{"formula": "Au2 Ca1 O16 S4", "sg": "C2/m", "xc": "DFT (r2SCAN)", "C44 [GPa]": 16.9, "C55 [GPa]": 12.2, "C66 [GPa]": 11.2, "C15 [GPa]": 8.0, "C25 [GPa]": 5.2, "C35 [GPa]": 7.3}
{"formula": "In1 Pd6 Zn1", "sg": "P4/mmm", "xc": "DFT (r2SCAN)", "C11 [GPa]": 224, "C12 [GPa]": 112, "C13 [GPa]": 161, "C33 [GPa]": 176, "C44 [GPa]": 61.6, "C66 [GPa]": 10.1}
{"formula": "V3S5", "sg": "P1", "xc": "DFT (r2SCAN)", "C24 [GPa]": 12.3, "C25 [GPa]": 0.5, "C26 [GPa]": -1.7, "C34 [GPa]": 27.2, "C35 [GPa]": 4.9, "C36 [GPa]": 0.7}
{"formula": "C13H21NO2", "sg": "P-1", "xc": "r2SCAN+rVV10", "C24 [GPa]": 0.9, "C25 [GPa]": 1.1, "C26 [GPa]": -0.5, "C34 [GPa]": 3.9, "C35 [GPa]": 7.2, "C36 [GPa]": 5.2}
{"formula": "FeCo2", "sg": "C2/m", "xc": "DFT (r2SCAN)", "C46 [GPa]": 3.5}
{"formula": "C3 Gd1 Na3 O9", "sg": "Ama2", "xc": "r2SCAN and HSE06", "C11 [GPa]": 149, "C12 [GPa]": 38.7, "C13 [GPa]": 49.1, "C22 [GPa]": 139, "C23 [GPa]": 47.5, "C33 [GPa]": 80.1}
{"formula": "Au3 Ga8 Tb3", "sg": "Immm", "xc": "DFT (r2SCAN)", "C44 [GPa]": 54.2, "C55 [GPa]": 41.3, "C66 [GPa]": 50.5}
{"formula": "Ba1 Fe2 O6 Sr1", "sg": "P4/mmm", "xc": "r2SCAN+U", "C11 [GPa]": 263, "C12 [GPa]": 106, "C13 [GPa]": 102, "C33 [GPa]": 263, "C44 [GPa]": 111, "C66 [GPa]": 114}
{"formula": "Cu2 Sb2 Se5", "sg": "C2/m", "xc": "r2SCAN+rVV10", "C11 [GPa]": 28.8, "C12 [GPa]": 20.8, "C13 [GPa]": 23.8, "C22 [GPa]": 72.7, "C23 [GPa]": 43.9, "C33 [GPa]": 81.0}
{"formula": "Ni6 Ti1 V1", "sg": "P-6m2", "xc": "DFT (r2SCAN)", "C11 [GPa]": 381, "C12 [GPa]": 158, "C13 [GPa]": 128, "C33 [GPa]": 416, "C44 [GPa]": 71.0}
{"formula": "B2 H4 Li2 O8", "sg": "P2_1/c", "xc": "r2SCAN+rVV10", "C11 [GPa]": 133, "C12 [GPa]": 11.1, "C13 [GPa]": 9.0, "C22 [GPa]": 90.6, "C23 [GPa]": 28.4, "C33 [GPa]": 91.4}
{"formula": "Cu2 Ga1 Mg2", "sg": "Immm", "xc": "DFT (r2SCAN)", "C11 [GPa]": 159, "C12 [GPa]": 78.6, "C13 [GPa]": 40.4, "C22 [GPa]": 157, "C23 [GPa]": 40.7, "C33 [GPa]": 111}
{"formula": "Bi1 O2 Rb1", "sg": "C2/c", "xc": "DFT (r2SCAN)", "C46 [GPa]": -4.1}
{"formula": "DyRhBi", "sg": "P-62m", "xc": "DFT (r2SCAN)", "C11 [GPa]": 169, "C12 [GPa]": 90.5, "C13 [GPa]": 77.5, "C33 [GPa]": 143, "C44 [GPa]": 51.9}
{"formula": "Ba3 In1 Pd1", "sg": "C2/m", "xc": "DFT (r2SCAN)", "C44 [GPa]": 12.9, "C55 [GPa]": 6.8, "C66 [GPa]": 10.3, "C15 [GPa]": 1.5, "C25 [GPa]": -1.1, "C35 [GPa]": 2.1}
{"formula": "Ag2 P1 Se4 Te1", "sg": "P1", "xc": "r2SCAN+rVV10", "C24 [GPa]": -4.5, "C25 [GPa]": 1.2, "C26 [GPa]": -8.1, "C34 [GPa]": -1.8, "C35 [GPa]": 2.7, "C36 [GPa]": -4.4}